Simulation summary

| Formula | Space group | Functional | Result |
|---|---|---|---|
| Ta3HfMn2Sb2 (tantalum hafnium manganese antimonide) | Pm, #6 | DFT (PBE) | cell volume V 141.0 Å³; number of formula units Z 1 |
| Cd4HgS4Se | Imm2, #44 | HSE06 hybrid DFT | cell volume V 525.1 Å³; number of atoms in the cell 20 |
| Ni2Co3RuSi4 (nickel cobalt ruthenium silicide) | P2/m, #10 | MACE-MPA-0 (machine-learned potential) | cell volume V (10 atoms) 122.6 Å³ |
| Zr-Cu-Bi compound Zr5CuBi3 | P6_3/mcm, #193 | r2SCAN meta-GGA | cell volume V (18 atoms) 394.2 Å³ |
| Sc4Sb3S | Cmmm, #65 | DFT (PBEsol) | cell volume V 361.4 Å³; number of atoms in the cell 16; volume per atom 22.59 Å³ |
| CoAuIn2Al2 | R-3m | r2SCAN meta-GGA | cell volume V (hexagonal axes) 348.3 Å³; number of atoms in the cell 18; volume per atom 19.35 Å³ |
| NaAlTe2 | R-3m | r²SCAN+rVV10 | cell volume V (hexagonal axes) 320.6 Å³; number of formula units Z 3 |
| Y3PSe2 | C2/m, #12 | HSE12s | cell volume V (Z = 2) 280.0 Å³ |
| Sc3VN4 | P2/c | r2SCAN meta-GGA | cell volume V (Z = 2) 172.1 Å³ |
| BaNiReO6 (barium nickel rhenium oxide) | C2, #5 | r²SCAN+U | cell volume V 260.3 Å³; number of formula units Z 2 |
| LuScSi2 (lutetium scandium silicide) | Amm2, #38 | r2SCAN meta-GGA | cell volume V 151.8 Å³; number of atoms in the cell 8 |
| TaMoO4 (tantalum molybdenum oxide) | I4_1md, #109 | r²SCAN+U | cell volume V 288.5 Å³; number of atoms in the cell 24 |
| MgZn4SeS4 | Cm, #8 | DFT (PBEsol) | cell volume V 409.5 Å³; number of formula units Z 2; volume per atom 20.47 Å³ |
| Sc-Zr-Zn compound Sc2ZrZn | P4mm, #99 | MACE-MPA-0 (machine-learned potential) | cell volume V (4 atoms) 86.29 Å³ |
| Sc3MoN4 (scandium molybdenum nitride) | P2/c, #13 | r2SCAN meta-GGA | cell volume V (Z = 2) 174.4 Å³ |
| La4Ga2Si5Ge | C2, #5 | r2SCAN meta-GGA | cell volume V 539.0 Å³; number of formula units Z 2 |